{"formula": "tetragonal CHN", "case": "pressure: 2 GPa", "xc": "rVV10", "mean atomic volume [Å3/atom]": 10.9}
{"formula": "Mg-Al-Sn compound Mg4AlSn", "sg": "P4/mmm, tetragonal", "xc": "r2SCAN", "EFG Vzz (Mg) [×10²¹ V/m²]": 0.16, "asymmetry parameter of the electric field gradient at Mg": 0.07, "Mg quadrupolar coupling constant CQ (absolute value) [MHz]": 0.757, "position of the highest-frequency peak in the magnesium NQR spectrum [MHz]": 0.227, "EFG Vzz (Al) [×10²¹ V/m²]": -0.99, "asymmetry parameter of the electric field gradient at Al": 0.00}
{"formula": "VPt8", "sg": "I4/mmm", "xc": "r2SCAN", "Drude plasma frequency [eV]": 5.34, "rms Fermi velocity ⟨v_F²⟩^(1/2) [×10⁵ m/s]": 4.02, "electrical resistivity times electron MFP [×10⁻¹⁶ Ω m²]": 7.88, "smallest principal plasma frequency [eV]": 5.25, "maximum Drude plasma frequency [eV]": 5.53, "figure of merit ρλ along the optimal transport axis [×10⁻¹⁶ Ω m²]": 7.48}
{"formula": "Sc2Pd3Cu", "sg": "P-3m1", "xc": "r2SCAN", "unscreened free-carrier plasma energy ħω_p [eV]": 4.61, "lowest plasmon energy [eV]": 10.36, "plasmonic figure of merit −ε′/ε″ at 633 nm": 0.10, "solar-weighted absorptance of an optically thick sample [%]": 38, "visible light transmittance of a 10 nm film [%]": 40, "bandwidth of hyperbolic dispersion [eV]": 0.00}
{"formula": "KMgIrH6", "sg": "P312", "xc": "r2SCAN shifted to the HSE06 gap", "no(589 nm)": 1.87, "index of refraction along c at a wavelength of 589 nm": 1.80}
{"formula": "As3La8Se5", "sg": "R-3m, rhombohedral", "xc": "r2SCAN+rVV10", "ρ × λ (worst axis) [×10⁻¹⁶ Ω m²]": 21.3}
{"formula": "C22H28F2O9", "sg": "C2", "xc": "r2SCAN+rVV10", "elastic constant C46 [GPa]": 0.3}
{"formula": "magnesium cadmium telluride MgCdTe2", "sg": "Pmn2_1, orthorhombic", "xc": "r2SCAN", "formation energy [eV per atom]": -0.81}
{"formula": "MgTa2(P2O7)3", "sg": "P21/c", "xc": "r2SCAN", "formation energy relative to the convex hull [meV atom⁻¹]": 0.0, "cohesive energy [eV per atom]": 5.87, "mass density [g cm⁻³]": 3.76, "E_form (SOC) [eV per atom]": -2.616}
{"formula": "lanthanum chromium manganese carbide LaCrMnC2", "sg": "I-4m2, tetragonal", "xc": "r2SCAN", "Drude plasma frequency [eV]": 2.94, "rms Fermi velocity ⟨v_F²⟩^(1/2) [×10⁵ m/s]": 3.48, "electrical resistivity times electron MFP [×10⁻¹⁶ Ω m²]": 20.9, "smallest principal plasma frequency [eV]": 1.64, "maximum Drude plasma frequency [eV]": 3.41, "figure of merit ρλ along the optimal transport axis [×10⁻¹⁶ Ω m²]": 15.8}
{"formula": "Mg2O8P2Sr", "sg": "P-3, trigonal", "xc": "r2SCAN", "square root of the per-axis mean-square displacement (MSD) of Sr at 0 K [Å]": 0.045, "square root of the per-axis mean-square displacement (MSD) of Mg at 0 K [Å]": 0.053, "square root of the per-axis mean-square displacement (MSD) of P at 0 K [Å]": 0.043, "square root of the per-axis mean-square displacement (MSD) of O at 0 K [Å]": 0.065}
{"formula": "Se2Te6TiZr3", "sg": "P2/m, monoclinic", "case": "+2% equibiaxial strain in (001)", "xc": "r2SCAN", "DOS within ~0.4 eV of EF [states/eV per atom]": 0.296}
{"formula": "magnesium indium tin sulfide MgIn4SnS8", "sg": "R3m, rhombohedral", "xc": "r2SCAN", "450 nm reflectance [%]": 29, "550 nm reflectance [%]": 22, "633 nm reflectance [%]": 22, "650 nm reflectance [%]": 21}
{"formula": "pyrite CuS2(100) on a monoclinic BiSe2(100) substrate", "xc": "r2SCAN+rVV10", "remark": "this method failed a lab check: work of separation", "work of separation per unit area [J m-2]": 0.45}
{"formula": "LiSCN (lithium sulfocyanate)", "sg": "Pnma, orthorhombic", "xc": "r2SCAN+rVV10", "square root of the a-axis mean-square displacement of Li at 298 K [Å]": 0.154, "rms displacement u_rms of Li along [010] at T = 298 K [Å]": 0.179, "Li c-axis RMS displacement at 298 K [Å]": 0.161, "square root of the a-axis mean-square displacement of C at 298 K [Å]": 0.119, "rms displacement u_rms of C along [010] at T = 298 K [Å]": 0.129, "C c-axis RMS displacement at 298 K [Å]": 0.113}
{"formula": "mercury vanadium oxide HgV4O10", "sg": "C2/m, monoclinic", "xc": "r2SCAN+U", "Fermi-level DOS projected onto Hg 5d orbitals (per eV per Hg atom)": 0.00, "Fermi-level DOS projected onto V 3d orbitals (per eV per V atom)": 0.22, "Fermi-level DOS projected onto O 2p orbitals (per eV per O atom)": 0.023}